Calculated properties

compound	space group	method	remark	magnetic moment [μB/formula unit]
CsAlTeS	Immm	r²SCAN+rVV10	-	0.00
LiAg3O2	Ibam	DFT-r2SCAN	-	0.00
NiCN2	Cmcm	HSEsol	-	0.00
RuCsO₃	P6₃/mmc	DFT-r2SCAN	-	0.00
Be₂ZnN₂	P6₃mc	DFT-PBEsol	-	0.00
Rh₂FeHf₃	P4/mmm	DFT-r2SCAN	-	1.10
CrPbO₃	Pnma	r²SCAN+U	-	2.17
h-RuHfP	-	DFT-PBEsol	-	0.00
Ba2CuTeO6	C2/m	RPBE	it relaxed far from the starting structure; in its own antiferromagnetic order	0.00
double perovskite ReMn₂FeO₆	-	DFT-r2SCAN	-	0.01
Sc4Mn2Fe2Si3Ge	Pm	DFT-PBEsol	another spin order may be lower	4.84
CdCuLaAs₂	P3m1	DFT-r2SCAN	-	0.00